Simulation summary

We ran r2SCAN+U+rVV10 on Fr2NaCrCl6 (Fm-3m) and found that its mean-field ordering temperature is 1.9 K, its Curie-Weiss temperature θCW is -5.6 K, its bandwidth of the spin-wave dispersion is 0.65 meV and its highest magnon speed is 0.51 km s⁻¹.

When Ag3F4 (No. 139) is calculated with DFT-r2SCAN, the mean-field ordering temperature is 208 K, the Curie-Weiss temperature θCW is 152 K and the bandwidth of the spin-wave dispersion is 1680 meV.

When BaMnS2 (No. 62) is calculated with DFT-r2SCAN, the mean-field ordering temperature is 606 K, the Curie-Weiss temperature θCW is -624 K, the bandwidth of the spin-wave dispersion is 67 meV, the highest magnon speed is 28 km s⁻¹ and the slowest magnon speed is 2.1 km s⁻¹.

When A-site-ordered spinel CuInCr4S8 is calculated with DFT-r2SCAN, the mean-field ordering temperature is 120 K, the Curie-Weiss temperature θCW is 48 K, the bandwidth of the spin-wave dispersion is 30 meV and the highest magnon speed is 4.7 km s⁻¹.

When CuInO(PO4) (Pnma) is calculated with DFT-r2SCAN, the mean-field ordering temperature is 36 K, the Curie-Weiss temperature θCW is -37 K, the bandwidth of the spin-wave dispersion is 20 meV and the highest magnon speed is 9.3 km s⁻¹.

We ran DFT-r2SCAN on FrCr5S8 (No. 12) and found that its mean-field ordering temperature is 309 K and its bandwidth of the spin-wave dispersion is 76 meV.

When Sr3AlTi2O9 (No. 164) is calculated with DFT-r2SCAN, the mean-field ordering temperature is 67 K, the Curie-Weiss temperature θCW is 67 K and the bandwidth of the spin-wave dispersion is 628 meV.

We ran DFT-r2SCAN on Sr6Ga2RuO12 (No. 12) and found that its mean-field ordering temperature is 55 K and its Curie-Weiss temperature θCW is 3.2 K.

When MgTi3S6 (No. 164) is calculated with DFT-r2SCAN, the mean-field ordering temperature is 547 K and the Curie-Weiss temperature θCW is 547 K.

When V5Mo4Pd (No. 123) is calculated with DFT-r2SCAN, the mean-field ordering temperature is 212 K, the Curie-Weiss temperature θCW is 212 K and the bandwidth of the spin-wave dispersion is 214 meV.

When FeVSe2 (P21/c) is calculated with DFT-r2SCAN, the mean-field ordering temperature is 2110 K and the Curie-Weiss temperature θCW is -652 K.

We ran DFT-r2SCAN on Sr2Ag3RuO6 (C2/m) and found that its mean-field ordering temperature is 79 K, its Curie-Weiss temperature θCW is -94 K, its bandwidth of the spin-wave dispersion is 15 meV, its highest magnon speed is 14 km s⁻¹ and its slowest magnon speed is 1.4 km s⁻¹.